Q: What does r2SCAN+rVV10 give for Pb2PdMoO6 [P21/m]?
A: The magnetic moment is 0.00 μB per formula unit.

Q: What does r2SCAN give for AcS2 [Pnma]?
A: The total spin moment is 0.00 μB per formula unit.

Q: What does r2SCAN give for Sc2Ni2Sn [P4/mbm]?
A: The total magnetic moment is 0.00 μB/formula unit.

Q: What does r2SCAN+U give for Cr(SO4)F [P-1]?
A: The net moment is 0.00 μB per formula unit.

Task: estimate the r2SCAN+rVV10 result for scheelite-type sodium technetate(VII).
Answer: magnetic moment per formula unit 0.00 μB

Task: estimate the r2SCAN result for CaMn2F10 [C2] (remark: other calculations of this phase find no net moment).
Answer: total magnetic moment 5.99 μB/formula unit

Task: estimate the r2SCAN+U result for Ca2NpF8 [I4/mmm].
Answer: total magnetic moment 3.00 μB per formula unit

Q: What does r2SCAN give for RbPH2 [P21/m]?
A: The total magnetic moment is 0.00 μB per formula unit.

Q: What does r2SCAN+rVV10 give for ScSnTe3 [P21/m]?
A: The magnetic moment is 0.00 μB per formula unit.

Task: estimate the r2SCAN result for CuNi7S16 [R-3].
Answer: total magnetic moment 2.26 μB/formula unit

Q: What does PBE0 give for Sc5Ir2O12 [C2/m]?
A: The net moment is 0.00 μB/formula unit.

Q: What does PBEsol give for MnO [P63mc] (remark: other calculations of this phase find no net moment)?
A: The net magnetic moment is 4.99 μB per formula unit.

Task: estimate the optB88-vdW result for CaGeI4 [P21/m].
Answer: magnetic moment 0.00 μB/formula unit

Task: estimate the r2SCAN+U result for NaMn2MoF8 [Cmmm].
Answer: net magnetic moment 7.00 μB per formula unit

Task: estimate the PBE result for LiSi2B [I-42d].
Answer: net magnetic moment 0.00 μB per formula unit

Task: estimate the r2SCAN+U result for CuPtO2 [Pmmm].
Answer: magnetic moment 0.67 μB per formula unit

Task: estimate the HSE06 result for B2 TiCo [Pm-3m] (remark: doubtful).
Answer: net moment per formula unit 0.92 μB

Q: What does PBE give for Ni3Pd [Fm-3m] (remark: another spin order may be lower)?
A: The total spin moment per formula unit is 2.16 μB.

Q: What does rVV10+SOC give for USbTe [P4/nmm]?
A: The net magnetic moment is 2.23 μB per formula unit.

Q: What does r2SCAN+rVV10 give for K2TiS3 [Cmcm]?
A: The net magnetic moment per formula unit is 0.00 μB.

Q: What does PBEsol give for Ti3Se4 [P63/m]?
A: The net moment is 0.00 μB per formula unit.

Q: What does LDA give for TiReS4 [P-6m2]?
A: The net magnetic moment is 0.00 μB per formula unit.

Q: What does r2SCAN give for Sr3Mn3W2O12 [C2]?
A: The total magnetic moment is 0.00 μB per formula unit.

Q: What does r2SCAN give for Sr3Re2O9 [R-3m]?
A: The magnetic moment is 0.00 μB/formula unit.